Calculated properties

Calculations on As4Ba3Na4 in No. 71 with r2SCAN+rVV10 yield an E_above_hull of 0.0 meV/atom, a cohesive energy Ec of 3.12 eV atom⁻¹ and a D_calc of 4.41 g/cm³.

With r²SCAN, we obtain for Fe3Ni in Fm-3m a Ni atomic magnetic moment μ(Ni) of 1.06 μB.